{"formula": "SrPtZn", "sg": "P4/nmm", "xc": "r2SCAN", "ρλ along the c-axis [10⁻¹⁶ Ω m²]": 75.55}
{"formula": "Ti4Zr", "sg": "I4/m", "xc": "r2SCAN", "ρλ along the c-axis [10⁻¹⁶ Ω m²]": 19.09}
{"formula": "AgInSn", "sg": "R-3m", "xc": "r2SCAN", "ρλ along the c-axis [10⁻¹⁶ Ω m²]": 10.83}